Simulation summary

formula  symmetry  functional  enthalpy of formation [eV per atom]
ThLi2N2  P-3m1  r2SCAN  -1.21